With HSE06 hybrid DFT, we obtain for Tl2SnPbS3 [Cm, No. 8] (remark: doubtful: it includes the strain energy of another functional's geometry) an alloy formation enthalpy from the C2/m parent compounds Tl2Pb2S3 and Tl2Sn2S3 of 0.839 meV per atom.